Computed values

Formula; Space group; Functional; Remark; Largest screened d-shell local moment in the paramagnetic phase [μ_B]; Maximum equal-time d-shell moment [μ_B]
MnRuP; P6̄2m; PBEsol+DMFT; not the ground state; 3.359; 3.551